Q: What does r²SCAN give for LiK$_3$F$_4$ (#221) (remark: doubtful: the cell and its end members may not have kept one structure)?
A: The energy of mixing from LiF and KF in the Fm-3m structure is 177.6 meV/atom.